Crystal, Symmetry, System, Theory, Remark, Result
Na-ordered P2-NaCo2O4, Pmmn, -, r2SCAN+U, -, effective mass of electrons 2.50 m₀
Ca3Al2P4, C2/c, -, r2SCAN, -, C44 34.8 GPa; C55 39.2 GPa; C66 43.7 GPa; C15 0.1 GPa; C25 -2.5 GPa; C35 -11.6 GPa
La3As2Se, Immm, on the lattice of La3As2S, PBEsol, -, lowest zone-center optical phonon frequency (negative if imaginary) 85.01 1/cm
Cs2LiAl3F12, R-3m, Ba substitutional on Cs (Ba_Cs), r2SCAN with HSE06 band edges, -, (0/+) charge transition level above the VBM 8.65 eV; donor ionization energy (0/+) 0.96 eV
L12 Mn3Ge, Pm-3m, -, r2SCAN, "metallic, and in good metals electrons carry most of the heat", K/μ 1.24; speed of longitudinal sound waves 4.94 km s⁻¹; shear-wave speed cs 3.08 km s⁻¹; vm 3.39 km s⁻¹; Debye characteristic temperature 421 K; minimum lattice thermal conductivity 1.1 W/m-K
ZnV2O4, P3m1, "neutral native O interstitial (O_i), simulation box of 42 atoms", r2SCAN, -, max. displacement of host atoms 1.266 Å
RbU(PO4)2, P-3m1, -, r2SCAN+U, -, effective mass of electrons 4.10 m₀
Ag2Ga2GeO6, C2/m, -, HSE06, without LO-TO splitting, highest-frequency Γ mode without LO–TO splitting 678 1/cm
Cu3Bi, P-3m1, -, r2SCAN+rVV10, -, density of electronic states at εF 0.40 per eV per atom
Be3ZnSeTe3, Pm, (100)-plane biaxial strain: -1%, PET-OMAD-S (machine-learned potential), -, V/N 21.9 Å^3/atom
OsO2F3, Pc, -, r2SCAN+SOC, -, energy separation of the spin-split valence bands 6 meV; linear-in-k valence-band spin-splitting parameter 0.06 eV Å; conduction-band spin splitting 11 meV; spin-splitting parameter α of the conduction band 0.10 eV Å
InAsS3Se, P1, -, DD-RSH-CAM, -, calculated energy band gap 3.16 eV
CaCuAu11, C2/m, -, r2SCAN, -, optical absorption per unit volume of a small spherical particle in water between 400 and 700 nm 27 μm²/μm³; optical absorption per unit volume of a small spherical particle in water between 700 and 1350 nm 3.3 μm²/μm³
EuVO4, I41/amd, -, revPBE+D3, -, formation energy -2.63 eV atom⁻¹
SrMg2FeH8, P-3m1, hole carriers, r2SCAN+SOC, "The holes are so heavy that they may hop rather than move in bands, which the calculation assumes", S at carrier concentration 1e+18 cm⁻³ and T = 900 K 903 μV/K; S at carrier concentration 1e+19 cm⁻³ and T = 900 K 705 μV/K; S at carrier concentration 1e+20 cm⁻³ and T = 900 K 507 μV/K; S at carrier concentration 1e+21 cm⁻³ and T = 900 K 309 μV/K
LaSc3Al4, Pmma, -, r2SCAN, -, L* 79; color coordinate a* 1; b* value -1; chroma (C*ab) 2
UPtIn(10-10) surface, P-62m, 18.9 Å thin film, PBEsol, -, net magnetic moment μ 0.76 μ_B/atom
BaPbGeO4, P212121, -, r2SCAN, -, effective mass of electrons 1.80 m₀
ordered Sr1.5Ca3.5Ag2, C2/m, -, r2SCAN, -, resistivity–mean free path product along the worst axis 30.1 ×10⁻¹⁶ Ω m²
Sr13Al6Si8O, C2/m, "neutral Si monovacancy (V_Si), Si-rich chemical potentials, position 4i, (x, y, z) = (0.13, 0, 0.96)", r2SCAN, -, formation energy 1.53 eV
SrNi3As2, C2/m, -, r2SCAN, -, C11 136 GPa; C12 25.8 GPa; C13 69.6 GPa; C22 154 GPa; C23 70.2 GPa; C33 97.3 GPa
Co2Cu5(100) surface, C2/m, 4.1 Å thin film, optPBE-vdW, -, work function Φ 4.81 eV
BaZn2Si2O7, Cmcm, Zn 2p3/2 core level, HSE06, -, EB referred to the valence-band maximum (VBM) 1016.35 eV
NpPt2Ge2, I4/mmm, -, PBEsol, not the ground state, V/N 17.8 Å^3/atom
Cu2VO5, Pnnm, -, r2SCAN, -, splitting between the top valence band and the next same-spin band 0.00 eV
MnGeO2, Cmc21, (010)-plane biaxial strain: +2%, mBJ, -, net magnetic moment μ 0.00 μ_B/atom
SrRh2Si, P63/mmc, -, r2SCAN, -, R at λ = 450 nm 50 %; R at λ = 550 nm 60 %; R at λ = 633 nm 59 %; R at λ = 650 nm 59 %
BeSi4O9, Cc, -, HSE06, -, HSE06 conduction-band complexity factor 1; effective mass m* of electrons along the axis of smallest mass from the HSE06 hybrid functional 0.54 m₀; largest principal electron effective mass (HSE06) 0.56 m₀; minimum same-k energy spacing from the lowest conduction band to the next near the conduction band minimum in HSE06 1.58 eV; assured Fermi surface complexity factor for electrons from HSE06 1; assured electron DOS mass mde calculated with the HSE06 hybrid functional 0.54 m₀
MgAu6Zn2, P-3m1, -, r2SCAN, -, average Mg Bader charge 1.64 e; average Au Bader charge -0.48 e; average Zn Bader charge 0.63 e
RbZn2NpCl8, R-3, -, r2SCAN+U, -, V/N 28.4 Å^3/atom
ZrGaSi, P-6m2, -, OFR2, -, N(E) within ~0.2 eV of EF 0.622 states/eV per atom; average Fermi velocity 5.843 10⁵ m/s
Cs2Rb2BeAs2, R-3m, -, WC, -, formation energy -0.40 eV atom⁻¹